Calculated properties

## MgAs2Br2 in R-3m
HSE06+D3 results
magnetic moment: 0.00 μB per formula unit

## BaSr3Pu2N6 in C2/m
r2SCAN results
net magnetic moment: 0.00 μB/formula unit

## La-Fe-Ga compound La2FeGa6 in Fm-3m
r2SCAN results
magnetic moment: 2.56 μB per formula unit

## sodium tin phosphide NaSnP in P63mc
r2SCAN+rVV10 results
net magnetic moment: 0.00 μB per formula unit

## strontium copper niobium oxide Sr3CuNb2O9 in C2/m
r2SCAN+U+rVV10 results
net moment: 0.00 μB/formula unit

## Y3GaPI in P3m1
r2SCAN results
remark: the magnetic order is undecided
magnetic moment per formula unit: 0.28 μB

## cubic Sr2NiOsO6
r2SCAN results
magnetic moment: 4.0 μB per formula unit

## Ba-Pd compound BaPd in Fm-3m
r2SCAN results
total magnetic moment: 0.00 μB/formula unit